[HSE06] Rb(O2)2 (Cmce): computed band gap Eg = 0.0 eV
[HSE06] 6H-RbNiF3: computed band gap Eg = 6.2 eV
[r2SCAN] Sc2PtIn (P4/mmm): computed band gap Eg = 0.0 eV
[HSE06] Zr2Se (P63/mmc), (11-20) surface, 3.5 Å film (remark: doubtful): computed band gap Eg = 0.3 eV
[G0W0 with spin-orbit coupling] orthorhombic LaInO3 (Pnma): computed band gap Eg = 4.7 eV
[HSE06] C32H20Co2N2O8 (C2/m): computed band gap Eg = 2.8 eV
[HISS] Hf2Ni2AlSb (I-42d): computed band gap Eg = 0.6 eV
[revPBE] yellow-phase CsSnI3 (Pnma): computed band gap Eg = 2.2 eV